| compound | space group | functional | remark | result |
|---|---|---|---|---|
| Cr4AgHgSe8 | F-43m | GGA-PBEsol | another spin order may be lower | total spin moment 11.1 μB per formula unit |
| SrAgSn | P63/mmc | r²SCAN | - | magnetic moment 0.5 μB per formula unit |